Computed values

Within PBEsol+DMFT, RuCo2Ni (space group Cm) (at 8 GPa) is found to have a largest screened d-shell local moment in the paramagnetic phase of 0.526 μB, a max. instantaneous d moment of 1.562 μB and a ratio of the quasiparticle effective mass to the band mass of 1.756.